{"formula": "monoclinic Ti₄PAsBiSb", "sg": "#10", "xc": "SOGGA", "cell volume (Z = 1) [Å³]": 147.8}
{"formula": "BaCuSb", "sg": "P-6m2", "xc": "DFT (LDA)", "cell volume (Z = 1) [Å³]": 81.39}
{"formula": "orthorhombic PdAu₂", "sg": "#65", "xc": "DFT-PBEsol", "cell volume (Z = 4) [Å³]": 193.3, "volume per atom [Å³]": 16.11}
{"formula": "D019 YAl₃", "xc": "vdW-DF-cx", "cell volume [Å³]": 155.4, "number of formula units Z": 2}
{"formula": "hexagonal HgMoF₆", "sg": "#194", "xc": "DFT-r2SCAN", "cell volume [Å³]": 290.3, "number of atoms in the cell": 16}
{"formula": "HoPdZn", "sg": "P-62m", "xc": "DFT-r2SCAN", "cell volume [Å³]": 171.7, "number of atoms in the cell": 9}
{"formula": "monoclinic HfO₂", "sg": "#14", "xc": "DFT-r2SCAN", "cell volume (12 atoms) [Å³]": 136.5}
{"formula": "ZnFeP2O7", "sg": "P1", "xc": "GAM", "cell volume (11 atoms) [Å³]": 131.2, "volume per atom [Å³]": 11.93}
{"formula": "rhombohedral Cu₃TaSSe₃", "sg": "#160", "xc": "DFT-PBEsol", "cell volume (hexagonal axes) [Å³]": 515.5, "number of formula units Z": 3}
{"formula": "Ca3Y", "sg": "P4/mmm", "xc": "PET-OMAD-S (machine-learned potential)", "cell volume [Å³]": 149.6, "number of atoms in the cell": 4}
{"formula": "tetragonal NbZr₂CN₂", "sg": "#107", "xc": "DFT-PBEsol", "cell volume (Z = 2) [Å³]": 139.7}
{"formula": "monoclinic MgZn₂Al₃Sb₃Te₃", "sg": "#4", "xc": "r2SCANh", "cell volume [Å³]": 713.0, "number of formula units Z": 2}
{"formula": "C15 LuIr₂", "xc": "RPBE", "cell volume (Z = 8) [Å³]": 432.0}
{"formula": "CdZnGeO4", "sg": "Pmc21", "xc": "DFT-HSE06", "remark": "doubtful: it relaxed to a cell whose proportions differ from the given one's by over 8%", "cell volume (Z = 2) [Å³]": 177.6, "volume per atom [Å³]": 12.69}
{"formula": "HfSnO4", "sg": "Cmmm", "xc": "DFT-r2SCAN", "cell volume (12 atoms) [Å³]": 147.6}
{"formula": "monoclinic Zn₂ScAl₃O₈", "sg": "#8", "xc": "DFT-PBE", "cell volume [Å³]": 295.3, "number of atoms in the cell": 28}